DFT results

| Formula | Symmetry | Method | Remark | Result |
|---|---|---|---|---|
| tetragonal Sn$_2$Ir$_2$Sm | I4/mmm, no. 139 | r2SCAN meta-GGA | - | volume of the conventional unit cell 218.8 Å³; number of formula units Z 2; volume per atom 21.88 Å³ |
| AlLuO₆Y₂ | R3̄ | r2SCAN+D3(BJ) | - | volume of the conventional unit cell (hexagonal axes, 30 atoms) 358.7 Å³ |
| rhombohedral Sn$_3$GePb$_{10}$ | R3m, no. 160 | DFT (PBEsol) | - | volume of the conventional unit cell (hexagonal axes) 1614 Å³; number of formula units Z 3 |
| L12 Pt$_3$Fe | - | MEAM (force field) | not the ground state | volume of the conventional unit cell (4 atoms) 56.79 Å³ |
| rhombohedral MgAc$_2$GeO$_6$ | R$\bar{3}$, no. 148 | SCAN | - | volume of the conventional unit cell (hexagonal axes, 30 atoms) 366.0 Å³ |
| triclinic La$_2$O$_5$Te | P$\bar{1}$, no. 2 | DFT (PBE) | - | volume of the conventional unit cell (16 atoms) 281.0 Å³; volume per atom 17.56 Å³ |
| triclinic NbFeCl$_6$ | P1, no. 1 | r2SCAN+U | - | volume of the conventional unit cell (Z = 1) 210.6 Å³ |
| monoclinic Mn$_3$CrTe$_4$ | C2/m, no. 12 | DFT-LDA | - | volume of the conventional unit cell 305.2 Å³; number of formula units Z 2; volume per atom 19.07 Å³ |